Computed values

Task: estimate the r2SCAN result for B10Co65Fe25 glass (remark: a learned potential made the glass; some cells are partly ordered).
Answer: mass density 8.30 g/cc

Q: What does r2SCAN give for BiIrMo3O12 [P21/c]?
A: The ρ is 4.63 g/cc and the crystal binding energy relative to isolated atoms is 5.33 eV/atom.

Task: estimate the r2SCAN result for PbSiO4 [I41/amd].
Answer: ρ 7.13 g/cc, E_compound − E_competing phases 131 meV atom⁻¹ and crystal binding energy relative to isolated atoms 5.00 eV/atom

Task: estimate the r2SCAN+U result for cubic LaTiO3.
Answer: ρ 6.34 g/cc